DFT results

* antimony telluride iodide (space group No. 216): r²SCAN+rVV10 net magnetic moment 0.00 μB/formula unit
* SBrCl3 (space group I-43m): r²SCAN+D4 net magnetic moment 0.00 μB/formula unit
* Ba3Nb2O8 (space group No. 12): DFT (r2SCAN) magnetic moment 0.00 μB/formula unit
* KNa3Cl4 (space group Pm-3m): DFT (r2SCAN) magnetic moment 0.00 μB/formula unit
* RbHf4N5 (space group No. 160): DFT (r2SCAN) magnetic moment 0.00 μB per formula unit
* PtCOCl2 (space group P-1): r²SCAN+D4 net magnetic moment 0.00 μB per formula unit
* Cu2PtRuO5 (space group P-1): r²SCAN+U magnetic moment per formula unit 0.00 μB
* Mg2CoTa2O8 (space group C2/c): r²SCAN+U total magnetic moment 3.00 μB/formula unit
* Ca2AgCuF8 (space group P-1): r²SCAN+U total magnetic moment 0.00 μB per formula unit
* Hg(BF4)F (space group No. 15): DFT (r2SCAN) total magnetic moment 0.00 μB per formula unit
* HfVS2Te2 (space group No. 187): r²SCAN+rVV10 (remark: another spin order may be lower) total magnetic moment 1.03 μB/formula unit
* TiTaO4 (space group No. 65): r²SCAN+rVV10 net moment 0.87 μB/formula unit
* K4HgCdAsP (space group No. 160): DFT (r2SCAN) total spin moment per formula unit 0.00 μB
* CuTcO4 (space group No. 148): r²SCAN+U+rVV10 total magnetic moment per formula unit 0.00 μB
* Ba3NpTi2O9 (space group No. 164): r²SCAN+U magnetic moment 0.00 μB per formula unit
* CeV2O6(IO3) (space group No. 57): DFT (r2SCAN) magnetic moment 0.00 μB per formula unit